Calculated properties

| Crystal | Symmetry | Theory | n_max − n_min | Real part of the refractive index |
|---|---|---|---|---|
| orthorhombic silicon monoselenide | Pnma | r²SCAN, of the electrons alone, at long wavelengths | 0.413 | 3.879 |
| orthorhombic Rb6Si10O23 | Amm2 | r²SCANh, of the electrons alone, at long wavelengths | 0.006 | 1.527 |